Calculated properties

Crystal	Method	Remark	S_vib(300 K) [k_B per atom]	Zero-point vibrational energy (ZPVE) [meV atom⁻¹]
a-MoFeP (atomic ratio Mo:Fe:P = 54:40:6)	r2SCAN	a learned potential made the glass; some cells are partly ordered	3.82	33.8